Crystal	Space group	Case	Theory	Formation energy from the elements [eV atom⁻¹]	experimental value
LiBC2	Amm2	-	r²SCAN+rVV10	-0.30	-
cubic AlCu2Mo	No. 216	-	WC	0.17	-
orthorhombic Au2Ca2O8Sr3	No. 69	-	r2SCAN meta-GGA	-2.21	-
cubic GdPd4Tl3	No. 229	-	DFT (PBE)	-0.32	-
VRuSi	F-43m	-	rev-vdW-DF2	-0.21	-
CoGe	Pnma	no spin	r2SCAN meta-GGA	-0.04	-
rhombohedral H8Hf2SnZr	No. 166	1 + 1 superlattice	DFT (PBEsol)	-0.32	-
cubic MgTe (magnesium telluride)	No. 225	-	DFT (PBEsol)	-0.83	MgTe (phase not stated): formation enthalpy = -1.08 eV/atom (298 K)
TlAuTe	P63/mmc	-	r²SCAN+rVV10	-0.19	-
tetragonal Al3NSb2	No. 119	-	PW91	-0.18	-
cubic GeIrLiNi	No. 216	-	r2SCAN meta-GGA	-0.37	-
tetragonal ordered Cs2.5K0.5S	No. 140	-	DFT (PBE)	-0.73	-
orthorhombic Al2BaSi2	No. 63	-	r2SCAN meta-GGA	-0.30	-
γ-indium(II) selenide	-	-	r²SCAN+rVV10	-0.65	formation enthalpy = -118 kJ/mol (rhombohedral, 298 K)
tetragonal AgSe2Y	No. 113	-	r²SCAN+rVV10	-1.43	-
tetragonal AsSiTa	No. 129	-	r2SCAN meta-GGA	-0.54	-
monoclinic B2BeOs4ReW2	No. 10	-	r2SCAN meta-GGA	-0.18	-
rhombohedral N3TcY	No. 161	-	r2SCAN meta-GGA	-0.70	-
tetragonal BiKMg	No. 129	-	SevenNet-0 (machine-learned potential)	-0.48	-
chalcopyrite ZnSiP2	I-42d	-	HSE06+D3	-0.38	formation enthalpy = -0.321 eV/atom
cubic HfPdSi	No. 216	-	DFT (PBEsol)	-0.79	-
monoclinic S5SnTi2	No. 12	-	r²SCAN+rVV10	-1.23	-
low-temperature clinopyroxene LiO6Si2V	-	-	r²SCAN+U	-2.90	-
cubic CaNiSn	No. 198	-	r2SCAN meta-GGA	-0.40	-